| Compound | Symmetry | Theory | Lowest optical phonon frequency at Γ (imaginary shown as negative) [cm⁻¹] |
|---|---|---|---|
| ScAl2Si2 | #164 | PET-MAD-S 1.6 (machine-learned potential) | 164.6 |